First-principles data

We ran AMSET without the carriers' screening of phonons (r2SCAN's bands fitted to HSE06's, with spin-orbit coupling) on Bi2AsS2 (C2/m) and found that its Fröhlich scattering fraction for electrons in the impurity-free crystal at 600 K is 93 %, its AMSET n-type PF_best/PF_worst at 600 K and the optimal doping for the best axis is 18.0, its maximum n-type power factor along the best axis at 600 K (AMSET) is 28.9 μW/(cm K²), its AMSET n-type conductivity at 600 K for n = 10¹⁹ cm⁻³ is 106 S/cm and its AMSET-calculated mobility at 600 K for an electron concentration of 10¹⁹ cm⁻³ is 40 cm² V⁻¹ s⁻¹.
When rhombohedral Cd5Te4S (R3m) is calculated with AMSET without the carriers' screening of phonons (r2SCAN's bands fitted to HSE06's, with spin-orbit coupling), the Fröhlich scattering fraction for electrons in the impurity-free crystal at 600 K is 96 %, the AMSET n-type PF_best/PF_worst at 600 K and the optimal doping for the best axis is 1.2, the maximum n-type power factor along the best axis at 600 K (AMSET) is 3.4 μW/(cm K²), the AMSET n-type conductivity at 600 K for n = 10¹⁹ cm⁻³ is 142 S/cm and the AMSET-calculated mobility at 600 K for an electron concentration of 10¹⁹ cm⁻³ is 89 cm² V⁻¹ s⁻¹.